Simulation summary

La6CoRh2Ir in R3 was studied in DFT (r2SCAN), where its E_hull equals 80 meV atom⁻¹, its cohesive energy Ec equals 5.13 eV per atom, its DOS at the Fermi level equals 0.49 per eV per atom, its unenhanced Sommerfeld coefficient γ equals 11.5 mJ/(mol K²), its density equals 7.41 g/cc and its formation energy with SOC equals -0.485 eV per atom.

Within PBEsol+DMFT, CaMn2P2 in I4/mmm ((001) plane strained biaxially by -0.5%) is found to have a Sommerfeld constant of 45.435 mJ/(mol K²).

Co3Rh2 in I4/mmm was studied in DFT (r2SCAN), where its E_hull equals 41 meV atom⁻¹, its cohesive energy Ec equals 5.00 eV per atom, its DOS at the Fermi level equals 0.78 per eV per atom, its unenhanced Sommerfeld coefficient γ equals 9.25 mJ/(mol K²) and its density equals 10.29 g/cc.

VMo3S7Se in P3m1 was studied in PBEsol+DMFT, where its Sommerfeld constant equals 12.41 mJ/(mol K²).